DFT results

Within r²SCAN, gallium aluminum nitride (Ga3Al5N8) (Pm, monoclinic) is found to have a cell volume V of 172.3 Å³ and a number of formula units Z of 1.
iron aluminum oxide (FeAlO3) (R3c, rhombohedral) was studied in r²SCAN+U, where its cell volume V (hexagonal axes) equals 278.4 Å³ and its number of atoms in the cell equals 30.
Hg3PbTe4 (Pm-3m) was studied in r²SCAN, where its conventional cell volume (Z = 1) equals 240.2 Å³.
intermetallic Mg3Pt2In2 (R-3m, rhombohedral) was studied in PET-OMat-S (machine-learned potential), where its unit cell volume (hexagonal axes) equals 412.5 Å³, its number of atoms in the cell equals 21 and its volume per atom equals 19.64 Å³.
Within r²SCAN, intermetallic Pt2Ag3 (I4/mmm, tetragonal) is found to have a unit cell volume of 163.1 Å³ and a number of formula units Z of 2.
Ra2SrI6 (Immm) was studied in r²SCAN+rVV10, where its unit cell volume equals 849.4 Å³ and its number of formula units Z equals 2.
La2Se (Cmc21) was studied in r²SCAN, where its conventional cell volume (12 atoms) equals 418.7 Å³.
Within r²SCAN+D3(BJ), Fr4ZnP2 (R-3m) is found to have a unit-cell volume (hexagonal axes, Z = 3) of 929.7 Å³.
Within GGA-PBEsol, intermetallic V5Fe (P4/mmm, tetragonal) is found to have a unit cell volume (Z = 1) of 73.90 Å³ and a volume per atom of 12.32 Å³.
Within r²SCAN, hexagonal WC (P-6m2, hexagonal) is found to have a conventional cell volume (2 atoms) of 20.90 Å³ and a volume per atom of 10.45 Å³.
pyrochlore Y2Ge2O7 (Fd-3m) was studied in r²SCAN, where its unit-cell volume (88 atoms) equals 975.0 Å³.
Within PET-OMat-S (machine-learned potential), ScTiN2 (P4mm) is found to have a unit cell volume of 126.1 Å³ and a number of atoms in the cell of 12.
intermetallic Co7Ru (Im-3m, cubic) was studied in SevenNet-l3i5 (machine-learned potential), where its volume of the conventional unit cell equals 177.8 Å³ and its number of formula units Z equals 2.
Within GGA-PBEsol, VRu3 (I4/mmm) is found to have a volume of the conventional unit cell (Z = 2) of 106.1 Å³.
Within HSE, Ti3HfC3 (Cmcm) is found to have a unit cell volume (28 atoms) of 335.3 Å³.
Within r²SCAN+U, magnesium nickel manganese oxide (MgNi3Mn2O8) (Imm2, orthorhombic) is found to have a cell volume of 285.9 Å³, a number of formula units Z of 2 and a volume per atom of 10.21 Å³.